{"compound": "MgCdSi2As4", "space_group": "I-4", "system": "As monovacancy, optimal growth conditions for forming the defect", "method": "r²SCAN with HSE06 band edges", "formation energy (EF = Eg/2) [eV]": 2.58}
{"compound": "V4CSe5", "space_group": "C2/m", "method": "r2SCAN meta-GGA", "remark": "With all its spins parallel, the crystal lies 75 meV per spin above this order in r2SCAN, which is far less than in the model. So its spins don't follow the model, and none of these values can be relied on", "paramagnetic Curie–Weiss temperature [K]": -624}